Rb3CmF8 [I4/mmm]; r2SCAN; total magnetic moment 5 μB per formula unit; μ_0M_s 0.25 T
film of Ca(001) on Nb-terminated NbB2(0001) (aluminium diboride type); r2SCAN+rVV10; work of interfacial separation per unit area 2.11 J m⁻²; work of adhesion (lesser of the work of separation and twice the metal surface energy) 1.10 J m⁻²; equilibrium contact angle 0 °; interface spacing 2.83 Å
LiDy4MgHfTaO12 [#2], gap: G0W0; derived from HSE06, and from the Bethe-Salpeter equation (on r2SCAN's bands, from G0W0's gap), with any spin-orbit correction; lowest bright exciton energy (incl. any SOC shift) 5.58 eV
SrSi7P10 [P1]; r2SCAN; D_calc 2.69 g/cm³; formation energy with respect to competing phases -5 meV per atom; E_coh 4.14 eV atom⁻¹
Na2CaEuF8 [#119]; r2SCAN; energy above the hull (EAH) 6 meV per atom; E_coh 4.51 eV atom⁻¹; D_calc 4.08 g/cm³
ZnInAsTe [#160], conduction electrons; HSE06 + spin-orbit coupling; (S²σ/τ)_max at T = 300 K 0.99 ×10¹⁰ W/(m K² s); (S²σ/τ)_max at T = 600 K 2.7 ×10¹⁰ W/(m K² s); (S²σ/τ)_max at T = 900 K 5.0 ×10¹⁰ W/(m K² s)
2D heterostructure MoTe2/HfSe2; r2SCAN+rVV10 with HSE06 band edges (remark: this method failed a lab check: barrier for holes); ΔE_v (bottom layer relative to the top layer) -0.715 eV
VCo3Pt12 [#123]; r2SCAN; total magnetic moment per atom 0.66 μB per atom
Rb2WO4 [#12], Rb_i; r2SCAN with HSE06 band edges (remark: further charges may be stable); zero-phonon line (ZPL) for hole capture at q = 0 4.73 eV; Franck–Condon relaxation energy on hole trapping by the 0 charge state 1.47 eV; avg. phonon energy (h⁺ capture at q = 0) 61 meV; lower bound on the electron–phonon coupling strength (Huang–Rhys S) for hole capture at defect charge 0 24.3; classical barrier height E_b for nonradiative h⁺ capture at q = 0 1.80 eV; PL peak position for radiative hole capture by the 0 charge state 3.26 eV
BaMnP2O7 [#2], neutral P_Mn, supercell size: 44 atoms; PBEsol+DMFT; largest long-lived d-shell local moment in the paramagnetic state 4.875 μ_B; maximum instantaneous local moment of a d shell 4.888 μ_B
Bi2O2(SO4) [#15]; r2SCAN; constant-volume specific heat capacity at 298 K 0.302 kJ/(kg K)
Ta2CN [#36], S_N, 1 out of 8; rev-vdW-DF2; density of states N(E) averaged over approximately E_F ± 0.4 eV 0.486 states/eV per atom